DFT results

[r²SCAN] SbO2F (space group C2/c): E_hull = 40 meV atom⁻¹, E_coh per atom = 3.96 eV/atom, ρ = 5.70 g cm⁻³, heat of formation with spin-orbit effects included = -1.677 eV/atom
[PBE0] triclinic copper tungstate: calculated E_g = 4.34 eV; vs experiment: band gap 2.25 eV
[r²SCAN] Au6 Ca1 Sr2 (space group #191): minimum Au–Au interatomic distance = 2.72 Å, closest Ca–Au contact distance = 3.31 Å, closest Sr–Au contact distance = 3.33 Å
[HSE] ordered Ge₀.₇₅Si₀.₂₅ (space group #156), +2% (0001) biaxial strain, out-of-plane dimension fixed: calculated E_g = 0.29 eV